Simulation summary

Q: What does r2SCAN+rVV10 give for Sn2OS3 (P21/m)?
A: The conventional cell volume is 254.0 Å³ and the number of atoms in the cell is 12.

Task: estimate the PET-MAD-S 1.6+D3(BJ) (machine-learned potential) result for SnSSe (P3m1).
Answer: unit cell volume (Z = 2) 146.7 Å³